## ScHf3 in Cmcm
isotropic Eliashberg theory in r2SCAN results
Tc (iso. Eliashberg, r2SCAN): 0.0 K

## Ba4Pt5Cd in C2/m
isotropic Eliashberg theory in r2SCAN results
Tc (iso. Eliashberg, r2SCAN): 0.0 K

## trigonal TaNbC in P3m1
isotropic Eliashberg theory in r2SCAN results
Tc (iso. Eliashberg, r2SCAN): 0.0 K